## orthorhombic BaAgH (Cmcm)
r2SCAN+rVV10 results
net magnetic moment: 0.00 μB per formula unit

## monoclinic (NSF3)15(PSF3) (Cm)
HSE06+D3 results
total magnetic moment: 0.00 μB/formula unit

## cubic WMn2Al (Fm-3m)
PBE results
net magnetic moment: 0.98 μB/formula unit

## CaBi2O4 (C2/m)
r2SCAN+rVV10 results
net magnetic moment: 0.00 μB/formula unit

## rhombohedral Zn3MnTe4 (R3m)
r2SCAN results
net magnetic moment: 0.00 μB per formula unit

## monoclinic Gd5Ru2O12 (C2/m)
r2SCAN results
total magnetic moment: 0.00 μB per formula unit

## rhombohedral K2MnGeF6 (R-3)
PBEsol+U+SOC results
remark: other calculations of this phase find no net moment
magnetic moment per formula unit: 5.00 μB

## rhombohedral NaHfSe2 (R-3m)
r2SCAN+rVV10 results
total spin moment per formula unit: 0.00 μB

## Mn2InN (R-3m)
r2SCAN results
total spin moment per formula unit: 0.00 μB

## cubic Y3SiC (Pm-3m)
r2SCAN results
net moment: 0.00 μB/formula unit

## orthorhombic BiMoO4 (Pna21)
r2SCAN results
remark: the magnetic order is undecided
total spin moment: 0.93 μB per formula unit

## orthorhombic Y4NiAu3 (Pmm2)
r2SCAN results
total magnetic moment: 0.00 μB per formula unit

## Na3Se (Pm-3m)
PBE results
total magnetic moment per formula unit: 0.00 μB

## ScMn2Zn4 (I4/mmm)
r2SCAN results
remark: not the ground state
net magnetic moment: 7.09 μB per formula unit

## LiEu3N2 (P-3m1)
r2SCAN results
net moment: 20.70 μB/formula unit

## hexagonal ErAgSi (P-62m)
PBEsol results
remark: another spin order may be lower
magnetic moment per formula unit: 2.65 μB